Calculated properties

At the r²SCAN+U level, monoclinic BaCr(AsO4)2 (C2/m, monoclinic) shows an energy above hull of 28 meV/atom and a density of 4.58 g/cm³.

At the r2SCAN level, monoclinic Na2CuF4 (P21/c, monoclinic) shows an energy above hull of 13 meV/atom, a cohesive energy of 3.87 eV/atom and a density of 3.49 g/cm³.

According to r²SCAN+rVV10, hexagonal Cs4RbKBi2 (P-6m2, hexagonal) has an energy above hull of 15 meV/atom, a cohesive energy of 1.77 eV/atom, a density of 4.22 g/cm³ and a formation energy with spin-orbit coupling of -0.521 eV/atom.

According to r2SCAN, AgAlGeO4 (I-4) has an energy above hull of 63 meV/atom, a cohesive energy of 5.06 eV/atom and a density of 4.50 g/cm³.